Simulation summary

Compound, Symmetry, Theory, Calculated E_g [eV]
Tl3Cr2ZrSe6, C2/m, hybrid DFT (HSE06), 0.00